Within RPBE, the orthorhombic Sc3NiC4 (001) surface (Immm, No. 71) (slab: large) is found to have an adsorption energy of O by RPBE of -1.654 eV.

Within RPBE, orthorhombic NbGaSi (Cmcm, No. 63) (remark: −0.94 eV and −0.93 eV on other faces) is found to have an adsorption energy of O by RPBE of -0.15 eV.